Calculated properties

With OFR2, we obtain for TaPt<sub>6</sub>Ga in P4/mmm an average DOS within approximately ±0.4 eV of the Fermi level of 0.312 states/eV per atom. Calculations on strontium-site hafnium (Hf<sub>Sr</sub>) in SrCoGa<sub>5</sub> in P4/mmm (1 in 4) with HSE06 yield an average DOS within approximately ±0.4 eV of the Fermi level of 0.267 states/eV per atom. With r²SCAN, we obtain for Sc<sub>3</sub>Ni<sub>2</sub>Cu in P-3m1 (-2.4% biaxial strain in the (0001) plane, other dimensions held) an average DOS within approximately ±0.4 eV of the Fermi level of 0.636 states/eV per atom, a strain energy of 15.56 meV/atom and a mean in-plane normal stress in the tension-positive convention of -6.831 GPa. With HSE06, we obtain for La<sub>2</sub>Ni<sub>3</sub>Zn<sub>5</sub> in P-4m2 an average DOS within approximately ±0.4 eV of the Fermi level of 0.442 states/eV per atom.